Calculated properties

r²SCAN+rVV10 gives C32H24N2O2 (P-1) a number of electrons in occupied 2p states per C atom of 2.8, a band center ε_2p − E_VBM of occupied C states of -5.50 eV, a number of electrons in occupied 1s states per H atom of 0.7, a band center ε_1s − E_VBM of occupied H states of -6.39 eV, a number of electrons in occupied 2p states per O atom of 4.6 and a band center ε_2p − E_VBM of occupied O states of -4.12 eV.
r²SCAN+U gives KTlCu2F6 (No. 97) a distance between the nearest copper and fluorine atoms of 1.89 Å, a distance between the nearest potassium and fluorine atoms of 2.88 Å and a distance between the nearest thallium and fluorine atoms of 2.88 Å.